Computed values

| compound | symmetry | case | method | result |
|---|---|---|---|---|
| Ta3Nb3Pt2 | R32 | - | r2SCAN meta-GGA | computed fundamental gap including spin–orbit effects 0.00 eV |
| MgPdCm₂O₆ | P2₁/c | - | r2SCAN meta-GGA | computed fundamental gap including spin–orbit effects 1.34 eV |
| W7Mn | R-3m | - | r2SCAN meta-GGA | computed fundamental gap including spin–orbit effects 0.00 eV |
| BaCa₂Au₂ | Cmc2₁ | - | r2SCAN meta-GGA | computed fundamental gap including spin–orbit effects 0.00 eV |
| CaAuZn | Imm2 | - | r2SCAN meta-GGA | computed fundamental gap including spin–orbit effects 0.00 eV |
| Ga0.5Rh1.5O3 | R-3c | random alloy | HSE06 hybrid DFT | computed fundamental gap including spin–orbit effects 2.92 eV |
| LaCuSbO | P4/nmm | - | r2SCAN meta-GGA | computed fundamental gap including spin–orbit effects 0.00 eV |
| Mg₃Pt₂Ag | Cmmm | - | r2SCAN meta-GGA | computed fundamental gap including spin–orbit effects 0.00 eV |
| Ca2RuIr3Ge4 | P-4m2 | - | r2SCAN meta-GGA | computed fundamental gap including spin–orbit effects 0.00 eV |
| FrInBi₂ | C2/c | - | HSE06 hybrid DFT | computed fundamental gap including spin–orbit effects 0.00 eV |
| Ag₂Sb | C2/m | - | r2SCAN meta-GGA | computed fundamental gap including spin–orbit effects 0.00 eV |
| BaNi₄Sb₁₂ | Im3̄ | - | r2SCAN meta-GGA | computed fundamental gap including spin–orbit effects 0.00 eV |
| Ni₄GaSb₁₂ | Im3̄ | - | r2SCAN meta-GGA | computed fundamental gap including spin–orbit effects 0.00 eV |
| Ag₃₂O₁₅N₁₆TeS₈ | P1 | - | r2SCANh | computed fundamental gap including spin–orbit effects 1.57 eV; mass density 6.47 g/cm^3; energy above the convex hull of competing phases 427 meV per atom |
| Mg6InBi5 | P-1 | - | r2SCAN+rVV10 | computed fundamental gap including spin–orbit effects 0.00 eV |
| Y₆Si₂Bi | Immm | - | r2SCAN meta-GGA | computed fundamental gap including spin–orbit effects 0.00 eV |
| In₃GaBi₂ | Pmc2₁ | - | HSE06 hybrid DFT | computed fundamental gap including spin–orbit effects 0.00 eV |
| YPtP | P6̄m2 | - | HSE06 hybrid DFT | computed fundamental gap including spin–orbit effects 0.00 eV |
| LaZrSn | I4/mmm | - | r2SCAN meta-GGA | computed fundamental gap including spin–orbit effects 0.00 eV |
| Bi₁₅Po₂O₁₆Cl₁₅ | P4mm | - | r2SCAN+rVV10 | computed fundamental gap including spin–orbit effects 0.77 eV |
| Ba₅IrAg | C2/c | - | r2SCAN meta-GGA | computed fundamental gap including spin–orbit effects 0.00 eV |
| Pt2O3 | Cmmm | - | HSE06 hybrid DFT | computed fundamental gap including spin–orbit effects 0.00 eV |
| SnS1.741Te0.259 | P-3m1 | random alloy | HSE06 hybrid DFT | computed fundamental gap including spin–orbit effects 1.42 eV |
| Ag₅HgCl₁₂ | P1̄ | - | HSE06 hybrid DFT | computed fundamental gap including spin–orbit effects 1.45 eV |